According to r2SCAN+rVV10, MoO3·2H2O in P21 has a density of 3.24 g/cm³, an energy above competing phases of 9 meV/atom and a cohesive energy of 4.43 eV/atom. In experiments on H2MoO4(H2O)1 (P21/c), the density is 3.124 g/cm³ (given as specific gravity).